K2PdSe10 in Pbam | r2SCAN-L | unit cell volume 1568 Å³ | number of atoms in the cell 52
trigonal Al1 Fe6 V1 Zr4 in P-3m1, trigonal | GGA-PBEsol | unit cell volume 170.6 Å³ | number of formula units Z 1
trigonal Cu1 Mg1 Sb2 Sr1 in P3m1, trigonal | MACE-MPA-0 (machine-learned potential) | unit cell volume 141.5 Å³ | number of formula units Z 1 | volume per atom 28.30 Å³
Sn4SSe2Te in Pm | rev-vdW-DF2 | unit cell volume 224.9 Å³ | number of formula units Z 1
tetragonal Ru2 Sc3 Zn1 in P4/mmm, tetragonal | r²SCAN | unit cell volume 102.5 Å³ | number of atoms in the cell 6
bcc gold | PET-OMat-S (machine-learned potential) | unit cell volume 36.01 Å³ | number of atoms in the cell 2
hexagonal Ru2 Sc3 in P6_3/m, hexagonal | PET-MAD-S 1.6 (machine-learned potential) | unit cell volume (10 atoms) 198.1 Å³
orthorhombic Os1 Th1 in Cmcm, orthorhombic | GGA-PBE | unit cell volume 185.6 Å³ | number of formula units Z 4
monoclinic Br1 Te2 Th1 Tl1 in P2_1/m, monoclinic | HSE | unit cell volume 408.2 Å³ | number of formula units Z 2 | volume per atom 40.82 Å³
SnS in P63/mmc | rev-vdW-DF2 | unit cell volume (4 atoms) 99.49 Å³ | volume per atom 24.87 Å³
HfSnSe2Te2 in C2/m | HSE06+D3(BJ) | unit cell volume 323.7 Å³ | number of formula units Z 2
monoclinic Ag3 Ni3 O8 Te1 in C2/m, monoclinic | r2SCAN+U | unit cell volume 390.0 Å³ | number of formula units Z 2
trigonal ordered InP0.75As0.25 in P3m1, trigonal | vdW-DF3-opt2 | unit cell volume (8 atoms) 213.2 Å³
hexagonal Ge1 Pt1 Ti1 in P-6m2, hexagonal | MS-B86bl | unit cell volume (3 atoms) 45.68 Å³
orthorhombic Cu4 In1 La1 in Cmmm, orthorhombic | GGA-PBEsol | unit cell volume (Z = 2) 203.6 Å³ | volume per atom 16.97 Å³
cubic ordered Al0.25In0.75P in Pm-3m, cubic | GGA-PBEsol | unit cell volume 154.8 Å³ | number of atoms in the cell 8 | volume per atom 19.35 Å³
tetragonal Ca1 Cd1 Ga3 in I-4m2, tetragonal | HSE | unit cell volume (10 atoms) 213.2 Å³
Ca2Rh3Pt2B4 in Fmmm | r²SCAN | unit cell volume (Z = 4) 615.9 Å³
orthorhombic Ge1 Mg1 O2 S2 Zn2 in Pmm2, orthorhombic | HSE | unit cell volume (Z = 1) 149.4 Å³
monoclinic Ga1 Ni1 Y2 in P2_1/m, monoclinic | r²SCAN | unit cell volume (Z = 2) 174.9 Å³
Sr6HfO8 in Fm-3m | r²SCAN | unit cell volume 1040 Å³ | number of formula units Z 4
SrCdZnAs2 in P3m1 | PBEsol+U | unit cell volume (5 atoms) 117.6 Å³
triclinic As12 Ge8 Mg7 P4 Zn1 in P1, triclinic | r2SCANh | unit cell volume 753.9 Å³ | number of formula units Z 1 | volume per atom 23.56 Å³
orthorhombic As2 K2 Ni1 in Cmcm, orthorhombic | GGA-PBE | unit cell volume (20 atoms) 567.0 Å³